Computed values

Crystal, Symmetry, Method, Result
Hf3ZrRh4 intermetallic, R-3m, r²SCAN, DOS(E_F) (with SOC) 0.79 per eV per atom; cohesion energy calculated with SO coupling 6.46 eV per atom
hafnium niobium telluride HfNbTe4, C2/m, r2SCAN+rVV10, DOS(E_F) (with SOC) 0.52 per eV per atom
Sc4GeTe4, C2/m, r2SCAN+rVV10, DOS(E_F) (with SOC) 0.12 per eV per atom
gold monosulfide, C2/c, r²SCAN, DOS(E_F) (with SOC) 0.27 per eV per atom
Cu3TiTe3Se, R3m, r2SCAN+rVV10, DOS(E_F) (with SOC) 0.86 per eV per atom
VPd6Pt2 intermetallic, Fmmm, r²SCAN, DOS(E_F) (with SOC) 0.99 per eV per atom
strontium iridium antimonide SrIr2Sb2, C2/m, r²SCAN, DOS(E_F) (with SOC) 0.35 per eV per atom
Zr2Pd4Pt, C2/m, r²SCAN, DOS(E_F) (with SOC) 0.35 per eV per atom
TiAuGaAl intermetallic, Pmmm, r²SCAN, DOS(E_F) (with SOC) 0.47 per eV per atom
Ca2Au2Ga3 intermetallic, C2/m, r²SCAN, DOS(E_F) (with SOC) 0.44 per eV per atom
barium gold zinc nitride Ba2AuZnN, P21/m, r2SCAN+rVV10, DOS(E_F) (with SOC) 0.56 per eV per atom
iridium indium antimonide IrInSb, F-43m, r²SCAN, DOS(E_F) (with SOC) 0.45 per eV per atom
Sc2Mg3AgAu2, P-4m2, r²SCAN, DOS(E_F) (with SOC) 0.48 per eV per atom
Tl3Ag2PaSe6, C2/m, r2SCAN+rVV10, DOS(E_F) (with SOC) 0.46 per eV per atom
CaGa2Bi intermetallic, P4/mmm, r²SCAN, DOS(E_F) (with SOC) 0.47 per eV per atom
SrAg4Sn2 intermetallic, P42/mnm, r²SCAN, DOS(E_F) (with SOC) 0.49 per eV per atom
Ti2RhIr intermetallic, Fm-3m, r²SCAN, DOS(E_F) (with SOC) 0.87 per eV per atom; cohesion energy calculated with SO coupling 6.08 eV per atom